DFT (r2SCAN) predicts that Cr4Mn5Al (space group P4/mmm) has a shear modulus of 59.3 GPa, a Young's modulus of 144 GPa, a Poisson's ratio of 0.21, a ρ of 5.96 g/cm3, an inverse volume compressibility of 83.5 GPa and a universal anisotropy factor A$_{U}$ of 2.7.